Calculated properties

H-LaBO3 [P21/m] / PBEsol / minimum optical phonon frequency ω_min at the Γ point (imaginary modes negative): 83.49 cm^-1 / linear CTE α_avg (300 K): 13.30 ×10⁻⁶ K⁻¹ / Grüneisen parameter at 300 K: 1.753 / CP(T = 300 K): 86.65 J/(mol K) / entropy at 298.15 K: 98.05 J/(mol K)
MgNi2Al [P4/mmm] / PBEsol+DMFT / Sommerfeld parameter γ: 5.540 mJ/(mol K²)
(100)-oriented monoclinic Ag2RhF8 surface [No. 12], thickness t = 9.6 Å / PBEsol+DMFT / Sommerfeld parameter γ: 42.78 mJ/(mol K²)
D019 Fe3Sn [P63/mmc] / r2SCAN / crystal density (300 K): 8.26 g/cm³ / static bulk modulus: 117 GPa / bulk modulus (0 K): 114 GPa / bulk modulus (300 K): 109 GPa / heat capacity Cp at 300 K: 98.0 J/(mol K) / specific heat capacity at 300 K: 0.342 J/(g K)
SrNi2PH [Cmcm] / r2SCAN / E_hull: 25 meV per atom / E_coh: 4.03 eV per atom / density of states at the Fermi energy: 0.30 per eV per atom / γ_bare: 3.60 mJ/(mol K²) / density ρ: 5.93 g/cm³
tetragonal MoTaN [No. 129] / PBEsol+DMFT / Sommerfeld parameter γ: 1.794 mJ/(mol K²)
orthorhombic Mg2PN3 [No. 36] / r2SCAN / Cv(50 K): 4.8 J/(mol K) / Cv(100 K): 24.6 J/(mol K) / Cv(200 K): 66.6 J/(mol K) / Cv(298 K): 94.2 J/(mol K) / Cv(600 K): 129.6 J/(mol K) / Cv(1000 K): 141.6 J/(mol K)
orthorhombic Pd2Ag6Ru [No. 71] / PBEsol+DMFT / Sommerfeld parameter γ: 45.432 mJ/(mol K²)
tetragonal NiCrHf2 [No. 123] / PBEsol+DMFT / Sommerfeld parameter γ: 19.836 mJ/(mol K²)
V3SiC [Cmcm] / r2SCAN / heat capacity Cp at 300 K: 100.5 J/(mol K) / specific heat capacity at 300 K: 0.520 J/(g K) / Cel: 2.0 J/(mol K)
monoclinic Cu6Pt3NiCo2 [No. 12] / PBEsol+DMFT / Sommerfeld parameter γ: 186.6 mJ/(mol K²)
cubic Rh2TaMg [No. 225] / PBEsol+DMFT / Sommerfeld parameter γ: 7.872 mJ/(mol K²)
tetragonal Be4CuO5 [No. 131] / harmonic phonons (r2SCAN+U, with PBEsol+U's Born charges) / CV at 298 K (harmonic, r²SCAN+U): 140 J/(mol K)
cubic Mg24Tb5 [No. 217] / r2SCAN / E_hull: 13 meV per atom / density of states at the Fermi energy: 0.61 per eV per atom / γ_bare: 42.0 mJ/(mol K²) / density ρ: 3.21 g/cm³
cubic Cr3Ge [No. 225], under biaxial strain of +0.5% in the (111) plane / PBEsol+DMFT / Sommerfeld parameter γ: 16.256 mJ/(mol K²)
La2RuCu [P21/m] / r2SCAN / E_hull: 20 meV per atom / E_coh: 4.75 eV per atom / density of states at the Fermi energy: 0.57 per eV per atom / γ_bare: 5.40 mJ/(mol K²) / density ρ: 7.61 g/cm³
TiRhIn [P4/mmm] / r2SCAN / E_hull: 77 meV per atom / E_coh: 4.73 eV per atom / density of states at the Fermi energy: 0.33 per eV per atom / γ_bare: 2.31 mJ/(mol K²) / density ρ: 8.67 g/cm³
CuSn alloyed with Pb at 5 of 10 Sn positions / r2SCAN (remark: it fails the test of stability) / volume change vs. the unreacted elements: -3.62 % / heat of formation (ΔH_form): 0.0503 eV/atom / energy with respect to the most stable combination of other phases: 0.077 eV/atom
monoclinic Sc6Ge2SeS3 [No. 12] / r2SCAN / E_hull: 21 meV per atom / E_coh: 5.31 eV per atom / density of states at the Fermi energy: 0.30 per eV per atom / γ_bare: 8.5 mJ/(mol K²) / density ρ: 4.23 g/cm³
Ta2MoS6 [Cm] / r2SCAN+rVV10 / E_hull: 15 meV per atom / E_coh: 5.69 eV per atom / density of states at the Fermi energy: 0.42 per eV per atom / γ_bare: 9.00 mJ/(mol K²) / density ρ: 6.32 g/cm³ / E_form (SOC): -1.119 eV per atom
rhombohedral Rh4Hf2MgLi [No. 166] / r2SCAN / E_hull: 0.0 meV per atom / E_coh: 5.54 eV per atom / density of states at the Fermi energy: 0.34 per eV per atom / γ_bare: 6.40 mJ/(mol K²) / density ρ: 10.8 g/cm³ / E_form (SOC): -0.824 eV per atom
amorphous Sb19Si12Se41Te28 / r2SCAN+rVV10 (remark: a learned potential made the glass) / lattice vibrational entropy at 300 K: 5.24 k_B per atom / zero-point vibrational energy: 26.3 meV per atom
orthorhombic RhLi3H4 [No. 63] / r2SCAN / phonon entropy Sph(50 K): 7.2 J/(mol K) / phonon entropy Sph(100 K): 26.4 J/(mol K) / phonon entropy Sph(200 K): 71.2 J/(mol K) / phonon entropy Sph(298 K): 110.4 J/(mol K) / phonon entropy Sph(600 K): 204.0 J/(mol K) / phonon entropy Sph(1000 K): 289.6 J/(mol K)
NbFe2Pd [P4/mmm] / r2SCAN / E_hull: 181 meV per atom / E_coh: 4.96 eV per atom / density of states at the Fermi energy: 0.48 per eV per atom / γ_bare: 4.52 mJ/(mol K²) / density ρ: 9.34 g/cm³
monoclinic Rb2Bi2Se3O9F2 [No. 8] / r2SCAN / phonon entropy Sph(50 K): 72 J/(mol K) / phonon entropy Sph(100 K): 191 J/(mol K) / phonon entropy Sph(200 K): 378 J/(mol K) / phonon entropy Sph(298 K): 517 J/(mol K) / phonon entropy Sph(600 K): 796 J/(mol K) / phonon entropy Sph(1000 K): 1017 J/(mol K)
TiNi15Si4 [P4/mmm] / r2SCAN / E_hull: 5 meV per atom / E_coh: 5.10 eV per atom / density of states at the Fermi energy: 0.48 per eV per atom / γ_bare: 22.6 mJ/(mol K²) / density ρ: 8.16 g/cm³
tetragonal Mn2NbHf [No. 123] / PBEsol+DMFT / Sommerfeld parameter γ: 12.224 mJ/(mol K²)
hexagonal Al3Cu2PtZr3 [No. 189] / r2SCAN / E_hull: 0.0 meV per atom / E_coh: 5.30 eV per atom / density of states at the Fermi energy: 0.43 per eV per atom / γ_bare: 9.00 mJ/(mol K²) / density ρ: 7.37 g/cm³ / E_form (SOC): -0.713 eV per atom
monoclinic VCuCaTe3 [No. 11] / r2SCAN+rVV10 / phonon entropy Sph(50 K): 37.8 J/(mol K) / phonon entropy Sph(100 K): 100.8 J/(mol K) / phonon entropy Sph(200 K): 190.2 J/(mol K) / phonon entropy Sph(298 K): 246.6 J/(mol K) / phonon entropy Sph(600 K): 349.8 J/(mol K) / phonon entropy Sph(1000 K): 425.4 J/(mol K)
Nd2HfS5 [Pnma] / r2SCAN / Cv(50 K): 47.2 J/(mol K) / Cv(100 K): 110.4 J/(mol K) / Cv(200 K): 166.4 J/(mol K) / Cv(298 K): 183.2 J/(mol K) / Cv(600 K): 195.2 J/(mol K) / Cv(1000 K): 197.6 J/(mol K)
Ni3Mg2Si Laves phase, uniaxial strain ∥ [0001]: -3%, transverse dimensions constant / PBEsol+DMFT / Sommerfeld parameter γ: 6.078 mJ/(mol K²)
VPt2S6 [P-3m1], at 8 GPa / PBEsol+DMFT / Sommerfeld parameter γ: 33.975 mJ/(mol K²)